r2SCAN, harmonic, at constant volume run on Cs6TlGaSb4 [P21/m] finished: r²SCAN-calculated harmonic lattice heat capacity Cv at 298 K = 295 J/(mol K)
r2SCAN+rVV10, harmonic, at constant volume run on Cu2Be13Te14 [P3m1] finished: r²SCAN-calculated harmonic lattice heat capacity Cv at 298 K = 609 J/(mol K)
r2SCAN, harmonic, at constant volume run on GaAlTe3 [Cc] finished: r²SCAN-calculated harmonic lattice heat capacity Cv at 298 K = 118.0 J/(mol K)
r2SCAN+rVV10, harmonic, at constant volume run on NaSnCl3 [R3c] finished: r²SCAN-calculated harmonic lattice heat capacity Cv at 298 K = 119.5 J/(mol K)
r2SCAN+rVV10, harmonic, at constant volume run on Bi6Hf9Te16 [P-1], element: Bi finished: r²SCAN-calculated harmonic lattice heat capacity Cv at 298 K = 753 J/(mol K)
r2SCAN, harmonic, at constant volume run on NaCuGe [I4/mmm] finished: r²SCAN-calculated harmonic lattice heat capacity Cv at 298 K = 71.4 J/(mol K)
r2SCAN, harmonic, at constant volume run on CaNiIn2 [Cmcm], element: In finished: r²SCAN-calculated harmonic lattice heat capacity Cv at 298 K = 96.4 J/(mol K)
r2SCAN, harmonic, at constant volume run on Ba3SiO5 [I4/mcm] finished: r²SCAN-calculated harmonic lattice heat capacity Cv at 298 K = 180.0 J/(mol K)
r2SCAN, harmonic, at constant volume run on Ni3Ge2 [P-6m2] finished: r²SCAN-calculated harmonic lattice heat capacity Cv at 298 K = 116.0 J/(mol K)
r2SCAN+rVV10, harmonic, at constant volume run on Ga8Sb7N [F-43m] finished: r²SCAN-calculated harmonic lattice heat capacity Cv at 298 K = 376 J/(mol K)
r2SCAN, harmonic, at constant volume run on HfRuB2 [Pnma] finished: r²SCAN-calculated harmonic lattice heat capacity Cv at 298 K = 73.6 J/(mol K)
r2SCAN, harmonic, at constant volume run on ZnSiO3 [R3c] finished: r²SCAN-calculated harmonic lattice heat capacity Cv at 298 K = 84.5 J/(mol K) [experiment: ZnSiO3 (phase not stated): heat capacity = 84.762 J/(mol K) (298 K)]
r2SCAN, harmonic, at constant volume run on LiTa6C6F2 [P-4m2] finished: r²SCAN-calculated harmonic lattice heat capacity Cv at 298 K = 279 J/(mol K)
r2SCAN, harmonic, at constant volume run on PrGaO3 [Pnma] finished: r²SCAN-calculated harmonic lattice heat capacity Cv at 298 K = 99.5 J/(mol K)
r2SCAN, harmonic, at constant volume run on Zr3NbRu4B8 [Pm] finished: r²SCAN-calculated harmonic lattice heat capacity Cv at 298 K = 294 J/(mol K)
r2SCAN, harmonic, at constant volume run on La2Rh6P [Fm-3m] finished: r²SCAN-calculated harmonic lattice heat capacity Cv at 298 K = 212.4 J/(mol K)